{"compound": "L12-ordered Pt3Cr", "lab value": "ordered moment 2.22 μB (for Cr, 300 K, ordered alloy), ordered moment 0.27 μB (Cu3Au (L1_2) type, for Pt, 298 K, antiparallel to Cr moment, neutron diffraction)", "method": "B3LYP", "spin moment at the Cr site [μ_B]": 3.36, "spin moment at the Pt site [μ_B]": 0.23}